Calculated properties

Crystal  Space group  Theory  Result
ThHfN2Te  No. 107  DFT-HSE06  unit cell volume (Z = 2) 194.9 Å³
SrMgO2 (strontium magnesium oxide)  No. 129  vdW-DF3-opt2  unit cell volume (8 atoms) 109.9 Å³; volume per atom 13.74 Å³
InI (indium(I) iodide)  No. 63  DFT-PBEsol  unit cell volume (8 atoms) 277.2 Å³
CsBa2Bi2O7 (cesium barium bismuth oxide)  No. 107  DFT-r2SCAN  unit cell volume (24 atoms) 422.9 Å³